Computed values

Crystal	Space group	Case	Theory	Spread of the onset of absorption between polarisations [eV]	Absorption coefficient at 589 nm [per μm]	Limiting solar efficiency of a film 500 nm thick [%]	Electronic permittivity by independent particles
LiCu<sub>2</sub>SbS<sub>4</sub>	I-42m	gap: HSE06, wavelength: 589, thickness: 500	r2SCAN with independent particles and HSE06's gap	0.07	22.15	32.3	8.36
FeRhO<sub>3</sub>	R3c	gap: own, wavelength: 589, thickness: 500	r2SCAN+U with independent particles and r2SCAN+U's gap	0.00	28.29	29.2	9.82